First-principles data

PET-OMAD-S (machine-learned potential) run on IrZnGa (P-62m) finished: conventional cell volume = 129.3 Å³, number of formula units Z = 3
PBE run on ZrGeTe (P4/nmm) finished: conventional cell volume = 131.9 Å³, number of formula units Z = 2, volume per atom = 21.98 Å³
HSEsol run on Ti-Zn-Al compound TiZn2Al5 (C2/m) finished: conventional cell volume (16 atoms) = 251.6 Å³, volume per atom = 15.72 Å³
r2SCAN run on copper scandium hafnium sulfide (CuScHfS4) (Imma) finished: conventional cell volume = 560.8 Å³, number of formula units Z = 4, volume per atom = 20.03 Å³
r2SCAN run on tantalum niobium carbide (TaNbC2) (Pmm2) finished: conventional cell volume = 92.56 Å³, number of formula units Z = 2
r2SCAN run on titanium nitride (Ti4N3) (P2/c) finished: conventional cell volume (Z = 2) = 151.3 Å³
PBEsol run on TiMo2CN2 (P-6m2) finished: conventional cell volume = 58.86 Å³, number of atoms in the cell = 6
r2SCAN run on PbCdF4 (I41/amd) finished: conventional cell volume = 360.2 Å³, number of atoms in the cell = 24, volume per atom = 15.01 Å³